Simulation summary

| Crystal | Space group | Case | Functional | S (900 K, doping 1e+18 cm⁻³) [uV/K] | S (900 K, doping 1e+19 cm⁻³) [uV/K] | S (900 K, doping 1e+20 cm⁻³) [uV/K] | S (900 K, doping 1e+21 cm⁻³) [uV/K] |
|---|---|---|---|---|---|---|---|
| HoP | Fm-3m | holes | HSE06 | -13 | -13 | -7 | 39 |